Simulation summary

Ti₂Pd₂GaBi (space group I4̄2d), at 600 K; r2SCAN; phonon thermal conductivity (κ_ph) 3.9 W m⁻¹ K⁻¹; lattice thermal conductivity without isotope scattering 3.9 W m⁻¹ K⁻¹; lattice thermal conductivity of a polycrystal with 100 nm grains 2.2 W m⁻¹ K⁻¹; lattice thermal diffusivity (D_lat) 1.8 mm²/s; isochoric heat capacity Cv 2.13 MJ/(m³ K); heat-capacity-weighted anharmonic phonon linewidth as a percentage of frequency 1.7
Na₂NpPuN₄ (space group P2/m), at 300 K; r2SCAN; lattice thermal conductivity κ_L in the a direction 3.2 W m⁻¹ K⁻¹; lattice thermal conductivity κ_l in the b direction 8.7 W m⁻¹ K⁻¹; c-axis lattice thermal conductivity 7.3 W m⁻¹ K⁻¹
As₂Te₃O₁₁ (space group P1̄), at 300 K; r2SCAN+rVV10; phonon thermal conductivity (κ_ph) 3.3 W m⁻¹ K⁻¹; lattice thermal conductivity without isotope scattering 3.3 W m⁻¹ K⁻¹; lattice thermal conductivity of a polycrystal with 100 nm grains 2.5 W m⁻¹ K⁻¹; lattice thermal diffusivity (D_lat) 1.5 mm²/s; isochoric heat capacity Cv 2.13 MJ/(m³ K); heat-capacity-weighted anharmonic phonon linewidth as a percentage of frequency 2.4
hexagonal LiCdBO₃, at 600 K; r2SCAN; phonon thermal conductivity (κ_ph) 3.3 W m⁻¹ K⁻¹; lattice thermal conductivity without isotope scattering 3.3 W m⁻¹ K⁻¹; lattice thermal conductivity of a polycrystal with 100 nm grains 2.7 W m⁻¹ K⁻¹; lattice thermal diffusivity (D_lat) 0.98 mm²/s; isochoric heat capacity Cv 3.32 MJ/(m³ K); heat-capacity-weighted anharmonic phonon linewidth as a percentage of frequency 6.1
Rb2LiPO4 (space group Cmc21), at 300 K; r2SCAN; phonon thermal conductivity (κ_ph) 1.3 W m⁻¹ K⁻¹; lattice thermal conductivity without isotope scattering 1.3 W m⁻¹ K⁻¹; lattice thermal conductivity of a polycrystal with 100 nm grains 1.1 W m⁻¹ K⁻¹; lattice thermal diffusivity (D_lat) 0.66 mm²/s; isochoric heat capacity Cv 1.94 MJ/(m³ K); heat-capacity-weighted anharmonic phonon linewidth as a percentage of frequency 4.1
YSiTe₃ (space group P3̄1m), at 300 K; r2SCAN+rVV10; phonon thermal conductivity (κ_ph) 3.4 W m⁻¹ K⁻¹; lattice thermal conductivity without isotope scattering 3.5 W m⁻¹ K⁻¹; lattice thermal conductivity of a polycrystal with 100 nm grains 2.1 W m⁻¹ K⁻¹; lattice thermal diffusivity (D_lat) 2.9 mm²/s; isochoric heat capacity Cv 1.17 MJ/(m³ K); heat-capacity-weighted anharmonic phonon linewidth as a percentage of frequency 0.88
LiMgAlF6 (space group P321), at 300 K; r2SCAN; lattice thermal conductivity κ_L in the a direction 5.8 W m⁻¹ K⁻¹; lattice thermal conductivity κ_l in the b direction 5.8 W m⁻¹ K⁻¹; c-axis lattice thermal conductivity 5.8 W m⁻¹ K⁻¹
ScUS3 (space group Cmcm), at 600 K; r2SCAN; lattice thermal conductivity κ_L in the a direction 2.9 W m⁻¹ K⁻¹; lattice thermal conductivity κ_l in the b direction 1.4 W m⁻¹ K⁻¹; c-axis lattice thermal conductivity 1.9 W m⁻¹ K⁻¹
La₂CrO₂Se₂ (space group P1̄), at 300 K; r2SCAN; phonon thermal conductivity (κ_ph) 3.4 W m⁻¹ K⁻¹; lattice thermal conductivity without isotope scattering 3.4 W m⁻¹ K⁻¹; lattice thermal conductivity of a polycrystal with 100 nm grains 2.5 W m⁻¹ K⁻¹; lattice thermal diffusivity (D_lat) 1.8 mm²/s; isochoric heat capacity Cv 1.85 MJ/(m³ K); heat-capacity-weighted anharmonic phonon linewidth as a percentage of frequency 2.0
BaZrN2 (space group P4/nmm), at 600 K; r2SCAN; phonon thermal conductivity (κ_ph) 2.5 W m⁻¹ K⁻¹; lattice thermal conductivity without isotope scattering 2.6 W m⁻¹ K⁻¹; lattice thermal conductivity of a polycrystal with 100 nm grains 2.2 W m⁻¹ K⁻¹; lattice thermal diffusivity (D_lat) 1.2 mm²/s; isochoric heat capacity Cv 2.14 MJ/(m³ K); heat-capacity-weighted anharmonic phonon linewidth as a percentage of frequency 4.8
RbDyS₂ (space group R3̄m), at 600 K; r2SCAN+rVV10; phonon thermal conductivity (κ_ph) 2.1 W m⁻¹ K⁻¹; lattice thermal conductivity without isotope scattering 2.1 W m⁻¹ K⁻¹; lattice thermal conductivity of a polycrystal with 100 nm grains 1.7 W m⁻¹ K⁻¹; lattice thermal diffusivity (D_lat) 1.4 mm²/s; isochoric heat capacity Cv 1.52 MJ/(m³ K); heat-capacity-weighted anharmonic phonon linewidth as a percentage of frequency 3.7
InGaIrO₆ (space group P3̄1c), at 600 K; r2SCAN; lattice thermal conductivity κ_L in the a direction 4.9 W m⁻¹ K⁻¹; lattice thermal conductivity κ_l in the b direction 4.9 W m⁻¹ K⁻¹; c-axis lattice thermal conductivity 4.3 W m⁻¹ K⁻¹